Calculated properties

r2SCAN run on monoclinic O2SbTl [Cc] finished: unit-cell volume = 342.4 Å³, number of atoms in the cell = 16, volume per atom = 21.40 Å³
SevenNet-l3i5 (machine-learned potential) run on cubic FeLa2S6Ti [Fm-3m] finished: unit-cell volume (Z = 4) = 789.5 Å³, volume per atom = 19.74 Å³
PET-OMat-S (machine-learned potential) run on tetragonal InSe2Tl [I4/mcm] finished: unit-cell volume = 477.6 Å³, number of atoms in the cell = 16
r2SCAN run on tetragonal CrNNb [P4/nmm] finished: unit-cell volume = 67.86 Å³, number of atoms in the cell = 6, volume per atom = 11.31 Å³
r2SCAN run on monoclinic AuCsKP [P2_1/m] finished: unit-cell volume (Z = 2) = 254.1 Å³
SevenNet-0+D3(BJ) (machine-learned potential) run on rhombohedral SSb2Te2 [R3m] finished: unit-cell volume (hexagonal axes, 15 atoms) = 432.8 Å³
r2SCAN run on PtCuAl3 [I4mm] finished: unit-cell volume = 142.9 Å³, number of formula units Z = 2
r2SCAN+rVV10 run on trigonal Mo2S3Se [P3m1] finished: unit-cell volume = 112.0 Å³, number of formula units Z = 1
r2SCAN+SOC run on trigonal CaSn2Te3 [P-3m1] finished: unit-cell volume (6 atoms) = 196.9 Å³
r2SCAN run on rhombohedral Lu3O6Y [R3] finished: unit-cell volume (hexagonal axes, 30 atoms) = 414.6 Å³, volume per atom = 13.82 Å³
MS0 run on tetragonal NbSnZr [I4/mmm] finished: unit-cell volume (12 atoms) = 250.7 Å³
r2SCAN0 run on cubic MnO27Sr26 [Fm-3m] finished: unit-cell volume (216 atoms) = 3612 Å³, volume per atom = 16.72 Å³
r2SCAN run on alpha-O8V2Zn3 finished: unit-cell volume (52 atoms) = 576.7 Å³
PET-OMAD-S+D3(BJ) (machine-learned potential) run on monoclinic SSe3Sn2 [P2/m] (remark: doubtful: it relaxed to a cell whose proportions differ from the given one's by over 8%) finished: unit-cell volume = 273.9 Å³, number of formula units Z = 2
r2SCAN run on Na6OSe2 [P-3m1] finished: unit-cell volume (9 atoms) = 179.6 Å³, volume per atom = 19.95 Å³
r2SCAN+rVV10 run on tetragonal O5SnTi2 [I4mm] finished: unit-cell volume (16 atoms) = 187.4 Å³
WC run on HfNbSi2As2 [P4mm] finished: unit-cell volume = 99.88 Å³, number of formula units Z = 1, volume per atom = 16.65 Å³
r2SCAN run on tetragonal BiGe2Sc5 [I4/mcm] finished: unit-cell volume = 695.0 Å³, number of formula units Z = 4
PBEsol run on tetragonal BaCPd2Te [P4mm] finished: unit-cell volume = 103.0 Å³, number of atoms in the cell = 5
rMS-RPBEl run on trigonal F6GaNb [P312] finished: unit-cell volume = 169.2 Å³, number of atoms in the cell = 8
r2SCAN run on tetragonal Ir4Zn5 [I4/mmm] finished: unit-cell volume = 247.5 Å³, number of atoms in the cell = 18
BEEF-vdW run on Zr2Fe3Ni [R-3m] (remark: not the ground state; doubtful) finished: unit-cell volume (hexagonal axes) = 259.8 Å³, number of atoms in the cell = 18
r2SCAN run on layered LiCrO2 [R-3m] finished: unit-cell volume (hexagonal axes, 12 atoms) = 104.0 Å³
r2SCAN+rVV10 run on monoclinic I4SnYb [P2/m] finished: unit-cell volume (6 atoms) = 240.2 Å³